DFT-r2SCAN run on ZrHf2Sb (Cmcm) finished: magnetic moment = 0.00 μB/formula unit
DFT-r2SCAN run on orthorhombic PtSi (Pnma) finished: magnetic moment = 0.00 μB/formula unit
DFT-PBEsol run on ZnNiLuGe2 (I-4m2) finished: magnetic moment = 0.00 μB/formula unit
DFT-r2SCAN run on Na2CaGeO4 (I-42m) finished: magnetic moment = 0.00 μB/formula unit